{"compound": "CdAsP", "space_group": "I212121", "method": "r²SCAN", "average phonon frequency of the Cd atoms [cm^-1]": 92, "average phonon frequency of the As atoms [cm^-1]": 169, "average phonon frequency of the P atoms [cm^-1]": 289}
{"compound": "hexagonal YPtP", "space_group": "P-6m2", "method": "r²SCAN", "average phonon frequency of the Y atoms [cm^-1]": 130, "average phonon frequency of the Pt atoms [cm^-1]": 98, "average phonon frequency of the P atoms [cm^-1]": 278}
{"compound": "rock-salt LiBr", "space_group": "Fm-3m", "method": "r²SCAN", "average phonon frequency of the Li atoms [cm^-1]": 209, "average phonon frequency of the Br atoms [cm^-1]": 90}
{"compound": "B1 PbSe", "method": "r²SCAN+rVV10", "average phonon frequency of the Pb atoms [cm^-1]": 57, "average phonon frequency of the Se atoms [cm^-1]": 107}
{"compound": "Cs2Sn2O3", "space_group": "Pnma", "method": "r²SCAN+rVV10", "average phonon frequency of the Cs atoms [cm^-1]": 63, "average phonon frequency of the Sn atoms [cm^-1]": 144, "average phonon frequency of the O atoms [cm^-1]": 366}
{"compound": "BaSr3Sb2O", "space_group": "I4mm", "method": "r²SCAN+rVV10", "average phonon frequency of the Ba atoms [cm^-1]": 79, "average phonon frequency of the Sr atoms [cm^-1]": 115, "average phonon frequency of the Sb atoms [cm^-1]": 95, "average phonon frequency of the O atoms [cm^-1]": 288}
{"compound": "trigonal Ag2Sc2HfS6", "space_group": "P-31m", "method": "r²SCAN", "average phonon frequency of the Ag atoms [cm^-1]": 55, "average phonon frequency of the Sc atoms [cm^-1]": 213, "average phonon frequency of the Hf atoms [cm^-1]": 107, "average phonon frequency of the S atoms [cm^-1]": 241}
{"compound": "Co2(OH)3Cl", "space_group": "C2/m", "method": "r²SCAN+U", "average phonon frequency of the Co atoms [cm^-1]": 192, "average phonon frequency of the O atoms [cm^-1]": 436, "average phonon frequency of the H atoms [cm^-1]": 1669, "average phonon frequency of the Cl atoms [cm^-1]": 160}
{"compound": "tetragonal Ag2CdSiTe4", "space_group": "I-42m", "method": "r²SCAN+rVV10", "average phonon frequency of the Ag atoms [cm^-1]": 82, "average phonon frequency of the Cd atoms [cm^-1]": 88, "average phonon frequency of the Si atoms [cm^-1]": 310, "average phonon frequency of the Te atoms [cm^-1]": 109}
{"compound": "monoclinic Cs2CaThTe4", "space_group": "P2/m", "method": "r²SCAN+rVV10", "average phonon frequency of the Cs atoms [cm^-1]": 57, "average phonon frequency of the Ca atoms [cm^-1]": 154, "average phonon frequency of the Th atoms [cm^-1]": 88, "average phonon frequency of the Te atoms [cm^-1]": 89}
{"compound": "tetragonal Co2TeO6", "space_group": "P42/mnm", "method": "r²SCAN+U", "average phonon frequency of the Co atoms [cm^-1]": 346, "average phonon frequency of the Te atoms [cm^-1]": 261, "average phonon frequency of the O atoms [cm^-1]": 526}
{"compound": "Ca2AlTaO6", "space_group": "P21/c", "method": "r²SCAN", "average phonon frequency of the Ca atoms [cm^-1]": 210, "average phonon frequency of the Al atoms [cm^-1]": 407, "average phonon frequency of the Ta atoms [cm^-1]": 190, "average phonon frequency of the O atoms [cm^-1]": 452}
{"compound": "cubic Tl3NbSe4", "space_group": "I-43m", "method": "r²SCAN+rVV10", "average phonon frequency of the Tl atoms [cm^-1]": 39, "average phonon frequency of the Nb atoms [cm^-1]": 220, "average phonon frequency of the Se atoms [cm^-1]": 120}
{"compound": "trigonal SrScRuO6", "space_group": "P312", "method": "r²SCAN", "average phonon frequency ⟨ω⟩ [cm^-1]": 333, "Debye temperature θ_D from the average phonon frequency [K]": 639, "largest phonon band gap [cm^-1]": 68, "ZPE [meV atom⁻¹]": 62.0, "c_v at 298 K [J/(g K)]": 0.533}